Simulation summary

Ti3WC4 (R-3m) by PBEsol -> net moment per formula unit 0.00 μB
LiAlB4C4 (Cmce) by r2SCAN -> total magnetic moment 0.00 μB per formula unit
Ag3W4O13 (I4/mmm) by r2SCAN -> net magnetic moment 0.00 μB per formula unit
FePd (iron palladium) (P63/mmc) by PBE (remark: another spin order may be lower) -> magnetic moment per formula unit 3.26 μB
CoSi (cobalt monosilicide) (Pmmn) by LDA -> total magnetization 0.25 μB per formula unit
ScZr2Ge3 (Cmcm) by r2SCAN -> magnetic moment per formula unit 0.00 μB
LaAu (Pnma) by r2SCAN -> total magnetic moment 0.00 μB/formula unit
Y6Ge4SiTe (P21/m) by r2SCAN -> magnetic moment 0.00 μB/formula unit
WRuCo2 (I-4m2) by revTPSS (remark: another spin order may be lower) -> magnetic moment 2.03 μB/formula unit
WRuCoAl (Pmmm) by HSE06 (remark: another spin order may be lower) -> total magnetic moment 1.84 μB per formula unit
V3S4Se2 (P3m1) by SOGGA11 (remark: other calculations of this phase find no net moment) -> net magnetic moment 1.51 μB/formula unit
MgTaCo4Ga2 (P4/mmm) by PBEsol+SOC (remark: another spin order may be lower) -> total magnetization 1.11 μB per formula unit
CdGa4Sb4Se (R3m) by r2SCAN -> magnetic moment 0.00 μB per formula unit
La6MgInC2 (Fm-3m) by r2SCAN+rVV10 -> magnetic moment 0.00 μB/formula unit
ilmenite cadmium titanate by r2SCAN -> net magnetic moment 0.00 μB per formula unit
MoReTe4 (P-6m2) by PBE (remark: another spin order may be lower) -> total magnetization 0.59 μB per formula unit
rhombohedral perovskite LaCuO3 by r2SCAN -> total magnetic moment per formula unit 0.00 μB
LaPt3S4 (Pmmm) by r2SCAN+rVV10 -> total magnetization per formula unit 0.00 μB
RuN3Cl2 (P-1) by r2SCAN+rVV10 -> total magnetic moment 0.00 μB per formula unit
SrIr3Al2 (P6/mmm) by r2SCAN -> magnetic moment 0.00 μB per formula unit
Rh2Co12NiPt (I4/mmm) by r2SCAN (remark: another spin order may be lower) -> magnetic moment 25.70 μB per formula unit
Ba6La2Co4O15 (Cc) by r2SCAN+U -> total magnetization per formula unit 8.00 μB
MgNi3Si2 (P63/mmc) by r2SCAN -> total magnetic moment 0.00 μB per formula unit
lautite (CuAsS) (Pnma) by r2SCAN -> magnetic moment 0.00 μB/formula unit
Yb3PbB (Pm-3m) by r2SCAN -> total magnetic moment 1.5 μB per formula unit
Ni2Cu (Immm) by r2SCAN-L -> magnetic moment 1.02 μB/formula unit
FeCo4Ga3 (P4/mmm) by PBEsol+SOC (remark: other calculations of this phase find no net moment) -> total magnetic moment 5.3 μB per formula unit
Mn2CuF6 (P42/mnm) by PBE+U -> total magnetic moment 9.0 μB per formula unit
MgBe2As2 (P-3m1) by r2SCAN -> net magnetic moment 0.00 μB per formula unit
K2AgFeF6 (R-3) by r2SCAN+U -> total spin moment per formula unit 0.00 μB
MgNiFeGaO5 (Cm) by r2SCAN+U -> magnetic moment 2.00 μB per formula unit
ScHf5Si4 (P4/m) by r2SCAN -> total spin moment per formula unit 0.78 μB